hybrid DFT (HSE06) gives Sr-site Y in monazite-type SrSeO$_{4}$ a (+1/-1) transition level above the valence band of 4.45 eV and a (+1/-1) transition level below the conduction band of 1.51 eV.
hybrid DFT (HSE06) gives Na$_{6}$PuO$_{6}$ in R$\bar{3}$, no. 148 a calculated energy band gap of 2.70 eV.